DFT results

[DFT (LDA)] Ba2 Hf1 O8 Si2 (No. 100): unit cell volume (26 atoms) = 379.2 Å³
[DFT-PBEsol] orthorhombic-I ZrO2: unit cell volume (Z = 8) = 267.8 Å³, volume per atom = 11.16 Å³